Simulation summary

r²SCAN run on VCrMnGa (space group F-43m) finished: real part of the dielectric function at 633 nm = 8.4, ε″(633 nm) = 20
r²SCAN run on CaAgZn (space group Imm2) finished: real part of the dielectric function at 633 nm = -15, ε″(633 nm) = 16